DFT results

r2SCAN+D3(BJ) gives Y2Al3Si2 in C2/m, No. 12 a unit-cell volume (14 atoms) of 262.0 Å³. r2SCAN gives TlTaO3 in P4mm, No. 99 a unit cell volume (Z = 1) of 80.40 Å³. PBEsol predicts that CePt in R-3m, No. 166 has a cell volume (hexagonal axes, Z = 3) of 112.4 Å³ and a volume per atom of 18.74 Å³. MS2 predicts that Nb2CN in Cmc21 has a conventional cell volume (16 atoms) of 180.9 Å³ and a volume per atom of 11.31 Å³. LDA gives Rb2SrSn2S4 in C2/m a unit cell volume of 500.7 Å³, a number of formula units Z of 2 and a volume per atom of 27.82 Å³. r2SCAN+rVV10 gives C8H11BF4N6O2 in P-1 a conventional cell volume of 568.3 Å³, a number of formula units Z of 2 and a volume per atom of 8.880 Å³. r2SCAN+rVV10 predicts that Co2FeSe3 in R-3c, No. 167 has a cell volume (hexagonal axes, Z = 6) of 595.4 Å³. PET-OMAD-S (machine-learned potential) predicts that Pb4SSe2Te in R3m, No. 160 has a unit cell volume (hexagonal axes) of 694.0 Å³, a number of formula units Z of 3 and a volume per atom of 28.92 Å³. r2SCAN gives Au2Ag3Cu2 in Cmmm, No. 65 a unit cell volume of 220.8 Å³, a number of atoms in the cell of 14 and a volume per atom of 15.77 Å³. PET-MAD-S 1.6 (machine-learned potential) gives SrAgSb in P-6m2, No. 187 a cell volume (9 atoms) of 258.9 Å³ and a volume per atom of 28.77 Å³. r2SCAN predicts that Ag3PtCu2Al10 in Amm2, No. 38 has a unit cell volume (Z = 2) of 490.5 Å³. PET-OMAD-S (machine-learned potential) gives IrRhPt6 in P-6m2, No. 187 a unit cell volume of 118.0 Å³ and a number of formula units Z of 1. r2SCAN gives PbHgSeTe in Cm a unit cell volume (16 atoms) of 533.0 Å³. r2SCAN predicts that MgRhPdGa in F-43m, No. 216 has a unit cell volume (Z = 4) of 228.9 Å³. r2SCAN+rVV10 predicts that C17H13NO2 in P21, No. 4 has a volume of the unit cell of 578.8 Å³ and a number of formula units Z of 2. HSE06 predicts that MgIn2CuAl3Ge2 in Amm2, No. 38 has a volume of the unit cell (18 atoms) of 339.0 Å³. GFN1-xTB (tight binding) gives SnGe6Si in P3m1, No. 156 a unit cell volume of 199.6 Å³, a number of atoms in the cell of 8 and a volume per atom of 24.95 Å³. HSE06 gives KTlO in C2/m a volume of the unit cell of 287.4 Å³ and a number of atoms in the cell of 12. r2SCAN predicts that NbVMo in I4mm, No. 107 has a volume of the conventional unit cell (Z = 2) of 93.36 Å³. r2SCAN gives Na2Mg2(SO4)3 in C2/c, No. 15 a volume of the unit cell of 949.2 Å³ and a number of atoms in the cell of 76. SevenNet-l3i5 (machine-learned potential) gives Cu5Sn3 in P-6m2, No. 187 a unit-cell volume of 136.7 Å³ and a number of atoms in the cell of 8. r2SCAN+rVV10 predicts that KCa2AcSe4 in P2/m, No. 10 has a volume of the unit cell (8 atoms) of 233.0 Å³. r2SCAN+rVV10 predicts that HgAlTe2 in I4/mcm has a unit cell volume (16 atoms) of 475.7 Å³ and a volume per atom of 29.73 Å³. PBE predicts that InAs has a cell volume of 238.9 Å³, a number of formula units Z of 4 and a volume per atom of 29.86 Å³.